We ran PBEsol on Ni$_2$CuAl (space group Pmmm, orthorhombic) and found that its lowest optical phonon at the zone centre (negative if imaginary) is 178.7 cm⁻¹, its mean linear thermal expansion coefficient at 300 K is 11.41 10⁻⁶/K, its mean Grüneisen parameter at 300 K is 1.869, its heat capacity at constant pressure at 300 K is 93.00 J/(mol K) and its entropy at 298.15 K is 108.24 J/(mol K).
We ran r2SCAN on AgAl alloyed with Cu at 1 of 10 Ag positions and Sb at 1 of 10 Al positions (remark: it fails the test of stability) and found that its volume change on forming from the elements is -1.57 %, its heat of formation is 0.0305 eV/atom and its energy above competing phases is 0.098 eV/atom.
When YIrGe (space group Pnma, orthorhombic) is calculated with r2SCAN, the energy above hull is 0.0 meV/atom, the cohesive energy is 6.06 eV/atom, the states at Fermi level is 0.32 per eV per atom, the unenhanced Sommerfeld coefficient is 2.28 mJ/(mol K²), the density is 10.49 g/cm³ and the formation energy with spin-orbit coupling is -1.009 eV/atom.
When Ag$_3$PuBr$_2$F$_6$ (space group C2/m, monoclinic) is calculated with r2SCAN, the energy above hull is 67 meV/atom, the cohesive energy is 3.70 eV/atom, the states at Fermi level is 0.71 per eV per atom, the unenhanced Sommerfeld coefficient is 20.2 mJ/(mol K²), the density is 5.89 g/cm³ and the formation energy with spin-orbit coupling is -2.075 eV/atom.
We ran r2SCAN on Hf$_7$ZrO$_{16}$ (space group I-4m2, tetragonal) and found that its isochoric heat capacity (50 K) is 86 J/(mol K), its isochoric heat capacity (100 K) is 199 J/(mol K), its isochoric heat capacity (200 K) is 360 J/(mol K), its isochoric heat capacity (298 K) is 454 J/(mol K), its isochoric heat capacity (600 K) is 552 J/(mol K) and its isochoric heat capacity (1000 K) is 581 J/(mol K).
We ran r2SCAN on La$_2$ZrZn (space group P4mm, tetragonal) and found that its energy above hull is 106 meV/atom, its cohesive energy is 3.83 eV/atom, its states at Fermi level is 0.90 per eV per atom, its unenhanced Sommerfeld coefficient is 8.44 mJ/(mol K²) and its density is 6.64 g/cm³.
We ran r2SCAN on NiPtAl$_2$ (space group P4/mmm, tetragonal) and found that its energy above hull is 73 meV/atom, its cohesive energy is 5.20 eV/atom, its states at Fermi level is 0.40 per eV per atom, its unenhanced Sommerfeld coefficient is 3.80 mJ/(mol K²), its density is 9.68 g/cm³ and its formation energy with spin-orbit coupling is -0.806 eV/atom.
When glassy SiO$_2$-ZrO$_2$ (25 mol% ZrO$_2$, balance SiO$_2$) is calculated with r2SCAN+rVV10 (remark: a learned potential made the glass), the vibrational entropy at 300 K is 1.88 k_B per atom and the zero-point energy is 95.4 meV/atom.
We ran r2SCAN on YPt3Ga2 (space group P63/mmc) and found that its energy above hull is 0.0 meV/atom, its cohesive energy is 5.50 eV/atom, its states at Fermi level is 0.33 per eV per atom, its unenhanced Sommerfeld coefficient is 4.62 mJ/(mol K²), its density is 13.14 g/cm³ and its formation energy with spin-orbit coupling is -0.999 eV/atom.
When Zr$_{12}$IrIn$_3$ (space group P4/mmm, tetragonal) is calculated with r2SCAN, the energy above hull is 75 meV/atom, the cohesive energy is 5.45 eV/atom, the states at Fermi level is 0.96 per eV per atom, the unenhanced Sommerfeld coefficient is 36.0 mJ/(mol K²), the density is 7.79 g/cm³ and the formation energy with spin-orbit coupling is -0.296 eV/atom.
We ran PBEsol+DMFT on HfPtNi4 (space group F-43m) and found that its electronic heat capacity coefficient γ is 20.820 mJ/(mol K²).
We ran r2SCAN on SrPd$_4$Bi (space group F-43m, cubic) and found that its energy above hull is 107 meV/atom, its cohesive energy is 3.80 eV/atom, its states at Fermi level is 0.95 per eV per atom, its unenhanced Sommerfeld coefficient is 13.44 mJ/(mol K²), its density is 10.27 g/cm³ and its formation energy with spin-orbit coupling is -0.370 eV/atom.
We ran harmonic phonons (r2SCAN, with PBEsol+U's Born charges) on ZnCo$_3$S$_4$ (space group I-42m, tetragonal) and found that its zero-point energy by r2SCAN is 42.5 meV per atom, its vibrational entropy at 298 K by r2SCAN is 220.0 J/(mol K) and its harmonic heat capacity at 298 K by r2SCAN is 177.6 J/(mol K).
When CsTaTe3 (space group P6_3/mmc) is calculated with PBEsol+DMFT at 600 K with a fixed double counting, the magnetic ions' share of the states at the poorer edge of the gap by DMFT, taken as 0 if there is no gap or a wide band sets it is 0.00 % and the electronic heat capacity coefficient by DMFT is 2.90 mJ/(mol K²).
We ran PBEsol+DMFT on La2Ti3MnB4 (space group C222) and found that its electronic heat capacity coefficient γ is 30.32 mJ/(mol K²).
When TaVAl (space group Amm2, orthorhombic) is calculated with r2SCAN, the cohesive energy is 5.67 eV/atom, the states at Fermi level is 0.65 per eV per atom, the unenhanced Sommerfeld coefficient is 4.62 mJ/(mol K²), the density is 9.33 g/cm³ and the formation energy with spin-orbit coupling is -0.267 eV/atom.
When BaPtAsO6 (space group P312) is calculated with r2SCAN, the isochoric heat capacity (50 K) is 34.2 J/(mol K), the isochoric heat capacity (100 K) is 72.9 J/(mol K), the isochoric heat capacity (200 K) is 133.2 J/(mol K), the isochoric heat capacity (298 K) is 168.3 J/(mol K), the isochoric heat capacity (600 K) is 207.0 J/(mol K) and the isochoric heat capacity (1000 K) is 217.8 J/(mol K).
When HoMgSn (space group I4/mmm) is calculated with r2SCAN (remark: 4f levels left out), the energy above hull is 0.0 meV/atom, the states at Fermi level is 0.32 per eV per atom, the unenhanced Sommerfeld coefficient is 2.25 mJ/(mol K²), the density is 6.79 g/cm³ and the formation energy with spin-orbit coupling is -0.654 eV/atom.
We ran r2SCAN on SrCaGaSi (space group Amm2, orthorhombic) and found that its energy above hull is 24 meV/atom, its cohesive energy is 3.41 eV/atom, its states at Fermi level is 0.31 per eV per atom, its unenhanced Sommerfeld coefficient is 2.92 mJ/(mol K²) and its density is 3.43 g/cm³.
We ran r2SCAN on TaIr7 (space group Fm-3m) and found that its energy above hull is 44 meV/atom, its cohesive energy is 7.56 eV/atom, its states at Fermi level is 0.75 per eV per atom, its unenhanced Sommerfeld coefficient is 14.08 mJ/(mol K²), its density is 21.81 g/cm³ and its formation energy with spin-orbit coupling is -0.329 eV/atom.
We ran r2SCAN on Li$_6$Eu$_2$P$_5$ (space group I4/mmm, tetragonal) and found that its energy above hull is 0.0 meV/atom, its cohesive energy is 3.34 eV/atom, its states at Fermi level is 0.28 per eV per atom, its unenhanced Sommerfeld coefficient is 8.5 mJ/(mol K²) and its density is 3.69 g/cm³.
We ran r2SCAN on Ti2Ta4W (space group P-1) and found that its energy above hull is 56 meV/atom, its cohesive energy is 7.00 eV/atom, its states at Fermi level is 1.11 per eV per atom, its unenhanced Sommerfeld coefficient is 18.34 mJ/(mol K²), its density is 13.67 g/cm³ and its formation energy with spin-orbit coupling is 0.018 eV/atom.
We ran r2SCAN on FeAsTe (space group P2$_1$/c, monoclinic) and found that its isochoric heat capacity (50 K) is 13.2 J/(mol K), its isochoric heat capacity (100 K) is 39.3 J/(mol K), its isochoric heat capacity (200 K) is 61.8 J/(mol K), its isochoric heat capacity (298 K) is 68.4 J/(mol K), its isochoric heat capacity (600 K) is 73.2 J/(mol K) and its isochoric heat capacity (1000 K) is 74.1 J/(mol K).
When CePa$_4$O$_{10}$ (space group I4/mmm, tetragonal) is calculated with r2SCAN, the energy above hull is 18 meV/atom, the cohesive energy is 7.74 eV/atom, the states at Fermi level is 0.63 per eV per atom, the unenhanced Sommerfeld coefficient is 22.2 mJ/(mol K²), the density is 9.98 g/cm³ and the formation energy with spin-orbit coupling is -3.907 eV/atom.
When TiPtNi$_2$Ge$_2$ (space group P4mm, tetragonal) is calculated with PBEsol+DMFT, the electronic heat capacity coefficient γ is 20.334 mJ/(mol K²).
We ran r2SCAN on La$_5$Zn$_4$Sn (space group P4/mmm, tetragonal) and found that its energy above hull is 54 meV/atom, its cohesive energy is 3.30 eV/atom, its states at Fermi level is 0.78 per eV per atom, its unenhanced Sommerfeld coefficient is 18.4 mJ/(mol K²), its density is 6.53 g/cm³ and its formation energy with spin-orbit coupling is -0.424 eV/atom.
We ran r2SCAN on scandium oxysulphide (Sc2O2S) (space group P6$_3$/mmc, hexagonal) and found that its isochoric heat capacity (50 K) is 7.0 J/(mol K), its isochoric heat capacity (100 K) is 34.5 J/(mol K), its isochoric heat capacity (200 K) is 79.0 J/(mol K), its isochoric heat capacity (298 K) is 99.5 J/(mol K), its isochoric heat capacity (600 K) is 117.5 J/(mol K) and its isochoric heat capacity (1000 K) is 122.0 J/(mol K).
We ran r2SCAN on MnCo$_3$ (space group P4/mmm, tetragonal) and found that its energy above hull is 0.0 meV/atom, its cohesive energy is 4.48 eV/atom, its states at Fermi level is 0.47 per eV per atom, its unenhanced Sommerfeld coefficient is 4.44 mJ/(mol K²) and its density is 8.35 g/cm³.
We ran r2SCAN on Ni2PtS4 (space group Imma) and found that its energy above hull is 17 meV/atom, its cohesive energy is 4.30 eV/atom, its states at Fermi level is 0.34 per eV per atom, its unenhanced Sommerfeld coefficient is 5.60 mJ/(mol K²), its density is 6.47 g/cm³ and its formation energy with spin-orbit coupling is -0.474 eV/atom.
We ran r2SCAN on LaRhP (space group I4$_1$md, tetragonal) and found that its energy above hull is 0.0 meV/atom, its cohesive energy is 5.65 eV/atom, its states at Fermi level is 0.50 per eV per atom, its unenhanced Sommerfeld coefficient is 3.54 mJ/(mol K²) and its density is 7.35 g/cm³.
When NdCoGe$_2$ (space group Cmcm, orthorhombic) is calculated with r2SCAN, the energy above hull is 0.0 meV/atom, the states at Fermi level is 0.39 per eV per atom, the unenhanced Sommerfeld coefficient is 3.72 mJ/(mol K²), the density is 7.82 g/cm³ and the net moment without 4f moments is 0.00 μB per formula unit.
When AgMnO$_3$ (space group Im-3, cubic) is calculated with r2SCAN+U, the energy above hull is 66 meV/atom, the states at Fermi level is 0.19 per eV per atom, the unenhanced Sommerfeld coefficient is 2.20 mJ/(mol K²) and the density is 6.76 g/cm³.